Calculated properties

Within DFT-r2SCAN, BaWS4 [I41/a] is found to have a cell volume V (24 atoms) of 692.6 Å³.
Within DFT-r2SCAN, VCu2O5 [P21/c, No. 14] is found to have a unit cell volume of 696.3 Å³, a number of formula units Z of 8 and a volume per atom of 10.88 Å³.
delta′-Al3Li was studied in DFT-PBEsol, where its unit cell volume equals 63.86 Å³ and its number of atoms in the cell equals 4.
Within DFT-PBEsol, Fe2CoNiB4 [Pm] is found to have a unit cell volume (Z = 1) of 61.25 Å³ and a volume per atom of 7.657 Å³.
Within DFT-PBEsol, Pd2NpSi2 [I4/mmm, No. 139] is found to have a unit cell volume (10 atoms) of 164.0 Å³.
In8P4As3Sb [P3m1, No. 156] was studied in PET-MAD-S 1.6+D3(BJ) (machine-learned potential), where its conventional cell volume equals 437.8 Å³ and its number of atoms in the cell equals 16.
Within r2SCAN+U+rVV10, Tl2NiBr6 [Fm-3m] is found to have a unit-cell volume (Z = 4) of 1000 Å³.
Within PET-OMAD-S (machine-learned potential), SiGe [P3m1, No. 156] is found to have a conventional cell volume of 170.0 Å³ and a number of formula units Z of 4.
BiCu2S3 [P21/c, No. 14] was studied in DFT-PBEsol, where its volume of the conventional unit cell equals 501.3 Å³, its number of atoms in the cell equals 24 and its volume per atom equals 20.89 Å³.
Within DFT-r2SCAN, AuKH2 [R-3m, No. 166] is found to have a volume of the conventional unit cell (hexagonal axes, Z = 3) of 258.5 Å³.
Within r2SCAN+SOC, RhRuP [F-43m, No. 216] is found to have a unit cell volume of 167.3 Å³, a number of formula units Z of 4 and a volume per atom of 13.94 Å³.
GaSc4SiC2 [P-6m2, No. 187] was studied in DFT-r2SCAN, where its volume of the unit cell equals 134.5 Å³, its number of atoms in the cell equals 8 and its volume per atom equals 16.81 Å³.
rock-salt SnS [Fm-3m] was studied in vdW-DF-cx, where its conventional cell volume equals 196.1 Å³ and its number of formula units Z equals 4.
Within DFT-r2SCAN, NiCoMnGe [F-43m, No. 216] is found to have a unit cell volume of 193.3 Å³ and a number of atoms in the cell of 16.
NaCl-type barium selenide was studied in r2SCANh, where its unit cell volume (8 atoms) equals 293.4 Å³.
Within DFT-r2SCAN, AlTi2 [P63/mmc, No. 194] is found to have a unit cell volume of 98.73 Å³ and a number of atoms in the cell of 6.
Within PET-OMat-S (machine-learned potential), Pb4S3Te [C2/c, No. 15] is found to have a unit cell volume of 930.9 Å³ and a number of formula units Z of 4.
Within MACE-MPA-0 (machine-learned potential), Hg2RbAsSe [I-4m2, No. 119] is found to have a cell volume of 364.7 Å³, a number of formula units Z of 2 and a volume per atom of 36.47 Å³.
Within CHGNet 0.3.0 (machine-learned potential), Ti (titanium) [Fm-3m, No. 225] is found to have a volume of the conventional unit cell of 69.75 Å³ and a number of atoms in the cell of 4.
Within SevenNet-0 (machine-learned potential), Si2SnGe [P31m, No. 157] is found to have a conventional cell volume of 296.4 Å³, a number of formula units Z of 3 and a volume per atom of 24.70 Å³.
InTaTiC [P63mc, No. 186] was studied in DFT-PBEsol, where its volume of the conventional unit cell (8 atoms) equals 119.0 Å³.
Within DFT-PBEsol, NiTa7 [Im-3m, No. 229] is found to have a unit cell volume (Z = 2) of 267.9 Å³.
Within DFT-r2SCAN, OsLu2Li [Fm-3m, No. 225] is found to have a unit cell volume of 307.0 Å³ and a number of formula units Z of 4.
Within DFT-PBEsol, NiTaB2 [C2/m, No. 12] is found to have a conventional cell volume of 151.0 Å³ and a number of formula units Z of 4.